First-principles data

[hybrid DFT (HSE06)] Mg₃AsP in P2₁/m, No. 11: computed minimum vertical gap between the valence and conduction bands = 2.23 eV, computed band gap with SOC = 2.16 eV
[DFT (r2SCAN)] RbCuNb3Cl9 in P-1: computed minimum vertical gap between the valence and conduction bands = 1.15 eV
[hybrid DFT (HSE06)] YIn2CrS6 in R3: computed minimum vertical gap between the valence and conduction bands = 2.64 eV
[hybrid DFT (HSE06)] C₂₄H₁₈Cu₂I₂N₄O₃ in C2, No. 5: computed minimum vertical gap between the valence and conduction bands = 2.38 eV, computed band gap with SOC = 2.30 eV, computed direct gap Eg,dir with spin-orbit coupling included = 2.30 eV
[hybrid DFT (HSE06)] KSmSeS in R3m (remark: 4f levels left out): computed minimum vertical gap between the valence and conduction bands = 3.48 eV
[hybrid DFT (HSE06)] CaCsPS₄ in P2₁/m, No. 11: computed minimum vertical gap between the valence and conduction bands = 3.88 eV, computed band gap with SOC = 3.79 eV
[hybrid DFT (HSE06)] Ag₂TeSeS₂ in Cc, No. 9: computed minimum vertical gap between the valence and conduction bands = 1.70 eV, computed band gap with SOC = 1.63 eV, computed direct gap Eg,dir with spin-orbit coupling included = 1.65 eV
[hybrid DFT (HSE06)] U₂ScCs₃Se₆ in C2/m, No. 12: computed minimum vertical gap between the valence and conduction bands = 0.80 eV
[r2SCAN+rVV10] CeBa₃Se₇ in Imm2, No. 44: computed minimum vertical gap between the valence and conduction bands = 1.04 eV
[hybrid DFT (HSE06)] Mg₂AgTl₃F₉ in C2/m, No. 12: computed minimum vertical gap between the valence and conduction bands = 1.49 eV, computed band gap with SOC = 1.48 eV
[hybrid DFT (HSE06)] Ca2MnAs2 in Cmc21: computed minimum vertical gap between the valence and conduction bands = 2.04 eV
[rev-vdW-DF2] tungstenite (tungsten disulfide) in P6₃/mmc, No. 194: computed minimum vertical gap between the valence and conduction bands = 1.79 eV, computed band gap with SOC = 0.93 eV [measured: smallest direct gap = 2.0 eV (300 K, A exciton transition energy, exciton binding not added), band gap = 1.4 eV (2H, bulk, indirect)]
[hybrid DFT (HSE06)] Ba3F8 in Cm: computed minimum vertical gap between the valence and conduction bands = 3.24 eV
[hybrid DFT (HSE06)] CaGeSe₂ in Pmn2₁, No. 31: computed minimum vertical gap between the valence and conduction bands = 1.41 eV, computed band gap with SOC = 1.35 eV
[DFT (r2SCAN)] SnCdBi₂S₅ in P3m1, No. 156: computed minimum vertical gap between the valence and conduction bands = 1.20 eV
[hybrid DFT (HSE06)] LiPdH2F8 in P-1: computed minimum vertical gap between the valence and conduction bands = 1.69 eV
[hybrid DFT (HSE06)] SnRb₄S₄ in P-43n, No. 218: computed minimum vertical gap between the valence and conduction bands = 3.67 eV, computed band gap with SOC = 3.66 eV, computed direct gap Eg,dir with spin-orbit coupling included = 3.66 eV
[hybrid DFT (HSE06)] C₉H₁₃NO₄ in P2₁, No. 4: computed minimum vertical gap between the valence and conduction bands = 5.46 eV, computed band gap with SOC = 5.46 eV
[hybrid DFT (HSE06)] Bi₂SeS₂ in Pnma, No. 62: computed minimum vertical gap between the valence and conduction bands = 1.92 eV
[hybrid DFT (HSE06)] MoTaCa₂O₆ in C2/m, No. 12: computed minimum vertical gap between the valence and conduction bands = 2.63 eV
[hybrid DFT (HSE06)] Ag₂NaCsCl₄ in I222, No. 23: computed minimum vertical gap between the valence and conduction bands = 4.17 eV, computed band gap with SOC = 3.24 eV
[hybrid DFT (HSE06)] Al₄ZnAs₄Se in R3m, No. 160: computed minimum vertical gap between the valence and conduction bands = 2.48 eV, computed band gap with SOC = 2.05 eV
[hybrid DFT (HSE06)] SrVB₂O₆ in P-1, No. 2: computed minimum vertical gap between the valence and conduction bands = 3.07 eV
[hybrid DFT (HSE06)] ScAlSe3 in Pnma: computed minimum vertical gap between the valence and conduction bands = 2.68 eV, computed band gap with SOC = 2.56 eV